DFT results

[r2SCAN] CoNiB2 (Pmc2_1): density = 7.42 g/cm³, energy above competing phases = 13 meV/atom, cohesive energy = 5.69 eV/atom, states at Fermi level = 0.29 per eV per atom
[PBE] CsCaYCl6 (P-31c): density = 2.33 g/cm³, energy above competing phases = -15 meV/atom, cohesive energy = 4.08 eV/atom
[r2SCAN+rVV10] Na2In2GeS6 (Fdd2): density = 3.27 g/cm³, energy above competing phases = 27 meV/atom, cohesive energy = 3.63 eV/atom; vs measured: Na2In2GeS6 (monoclinic, Cc): density = 3.255 g/cm³ (from X-ray cell)
[r2SCAN] CoZn2Ga2 (Pn-3m): density = 6.75 g/cm³, cohesive energy = 2.74 eV/atom, states at Fermi level = 0.41 per eV per atom